Simulation summary

compound & space group & method & remark & result \\
\hline
Rb$_3$CsTeHI & Imm2 & DFT (PBEsol) & - & cell volume (Z = 2) 576.2 Å³; volume per atom 41.16 Å³ \\
caesium bromide (CsBr) & P6$_3$/mmc & PET-OMAD-S+D3(BJ) (machine-learned potential) & - & conventional cell volume 172.4 Å³; number of formula units Z 2 \\
ScAu3O6 & P-1 & MACE-MPA-0+D3(BJ) (machine-learned potential) & doubtful & cell volume (10 atoms) 138.9 Å³ \\
Si$_4$GePt$_3$ & R3 & MACE-MPA-0 (machine-learned potential) & - & unit cell volume (hexagonal axes) 407.2 Å³; number of atoms in the cell 24 \\
AlGa$_3$P$_2$As$_2$ & Cm & PET-OMat-S (machine-learned potential) & - & volume of the conventional unit cell 355.6 Å³; number of atoms in the cell 16; volume per atom 22.23 Å³ \\
Ir$_{17}$La$_{27}$Si & P1 & DFT (r2SCAN) & - & cell volume (Z = 1) 1209 Å³ \\
Ga$_2$Au$_5$Ag & I4/mmm & PET-MAD-S 1.6 (machine-learned potential) & doubtful: it relaxed to a cell whose proportions differ from the given one's by over 8% & conventional cell volume 280.2 Å³; number of formula units Z 2 \\
Sn2GeSi & I-42d & DFT (r2SCAN) & - & unit cell volume 447.2 Å³; number of formula units Z 4; volume per atom 27.95 Å³ \\
Bi$_3$ScS$_6$ & R-3 & DFT (PBEsol) & - & unit cell volume (hexagonal axes, Z = 6) 1539 Å³ \\
Ni7Pt & Fm-3m & DFT (PBE) & - & conventional cell volume 370.6 Å³; number of atoms in the cell 32 \\
Be$_2$Si$_2$As$_3$P & C2 & DFT (r2SCAN) & - & unit cell volume 293.5 Å³; number of formula units Z 2 \\
Cu$_3$Ni & Pm-3m & DFT (r2SCAN) & - & volume of the unit cell (4 atoms) 44.51 Å³ \\
nickel (Ni) & - & DFT (PBEsol) & - & volume of the conventional unit cell (4 atoms) 41.53 Å³ \\
NiCoIr$_2$Zr$_2$Hf$_2$ & P-4m2 & hybrid DFT (HSE06) & - & cell volume (Z = 1) 136.6 Å³; volume per atom 17.07 Å³ \\
NpBa$_2$Na$_3$O$_6$ & C2/m & DFT (r2SCAN) & - & unit-cell volume (24 atoms) 409.2 Å³ \\
In$_3$PAs$_2$ & Imm2 & DFT (r2SCAN) & - & cell volume V (12 atoms) 330.5 Å³ \\